Co2N in P-31m by PBEsol+DMFT -> electronic heat capacity coefficient 13.926 mJ/(mol K²)